Within r2SCAN, ZrFeCoGa (F-43m) is found to have an energy above hull of 220 meV/atom, a cohesive energy of 4.73 eV/atom and a density of 8.08 g/cm³.